| Formula | Symmetry | Theory | Remark | Magnetic moment [μB per formula unit] |
|---|---|---|---|---|
| cubic Ca₃N₂ (tricalcium dinitride) | Ia3̄, no. 206 | r2SCAN+rVV10 | - | 0.00 |
| tetragonal titanium gallium nitride (Ti₈Ga₄N) | P4/mbm, no. 127 | DFT (r2SCAN) | the magnetic order is undecided | 0.84 |
| trigonal titanium nitride (Ti₅N₄) | P3̄m1, no. 164 | DFT (r2SCAN) | - | 0.00 |
| rhombohedral rubidium chromium telluride (RbCrTe₂) | R3m, no. 160 | DFT (r2SCAN) | - | 3.0 |
| cubic intermetallic Re₂CoGa | F4̄3m, no. 216 | DFT (PBEsol) | another spin order may be lower | 1.71 |
| orthorhombic HCrO₂ | Cmcm, no. 63 | PBE+U | another spin order may be lower | 3.0 |
| rhombohedral Sc₄ZrC₂N₃ | R3̄m, no. 166 | DFT (r2SCAN) | - | 0.00 |
| cubic lead cadmium zinc selenide (PbCd₁₂Zn₃Se₁₆) | I4̄3m, no. 217 | r2SCAN+rVV10 | - | 0.00 |
| ZnGa2As2 | Pmm2 | r2SCAN+rVV10 | - | 0.00 |
| tetragonal intermetallic NiPb₂Bi₂ | P4bm, no. 100 | DFT (r2SCAN) | - | 0.00 |
| rhombohedral intermetallic LaAuCo₂ | R3m, no. 160 | PBEsol+SOC | another spin order may be lower | 2.57 |
| KLa2ThSb2Te2 | R-3m | r2SCAN+rVV10 | - | 0.00 |
| orthorhombic barium magnesium fluoride (Ba₆Mg₇F₂₆) | Immm, no. 71 | DFT (r2SCAN) | - | 0.00 |
| cubic cesium manganese bromide (Cs₂MnBr₆) | Fm3̄m, no. 225 | BLYP | other calculations of this phase find no net moment | 3.00 |
| VTaSe4 | P2/c | HISS | another spin order may be lower | 2.00 |
| monoclinic thallium rhenium oxide (Tl₃ReO₅) | P2₁, no. 4 | DFT (r2SCAN) | - | 0.00 |